DFT results

tetragonal spinel zinc manganite by HSEsol (remark: in its own antiferromagnetic order) => magnetic moment 0.00 μB/formula unit
V$_{4}$BeC$_{4}$ [I4/m, #87] by DFT (PBEsol) => total spin moment 0.00 μB/formula unit
YAgTe2 [P-421m] by r2SCAN+rVV10 => magnetic moment per formula unit 0.00 μB
Ru$_{3}$Pt$_{2}$ [P6$_{3}$/mmc, #194] by DFT (r2SCAN) => total magnetic moment 0.00 μB per formula unit